V2SnBaO8 [P-3m1] | WC | unit cell volume: 195.7 Å³ | number of atoms in the cell: 12 | volume per atom: 16.31 Å³
SnGeSb2Se5 [R3m] | rev-vdW-DF2 | unit cell volume (hexagonal axes): 724.3 Å³ | number of atoms in the cell: 27
RuNbZr [I4mm] | PET-MAD-S 1.6 (machine-learned potential) | unit cell volume: 107.2 Å³ | number of formula units Z: 2 | volume per atom: 17.87 Å³
B20 AlPt [P213] | DFT (PBEsol) | unit cell volume: 115.8 Å³ | number of formula units Z: 4 | volume per atom: 14.48 Å³
Mo3WTi4C4 [R3m] | BEEF-vdW | unit cell volume (hexagonal axes): 458.8 Å³ | number of atoms in the cell: 36
GaHf4C2 [P63/mmc] | DFT (r2SCAN) | unit cell volume (14 atoms): 227.5 Å³
Cu4LaSi3 [P4/mmm] | DFT (r2SCAN) | unit cell volume (8 atoms): 126.3 Å³
HfGe2O6 [P-31m] | r2SCAN+rVV10 | unit cell volume: 92.34 Å³ | number of formula units Z: 1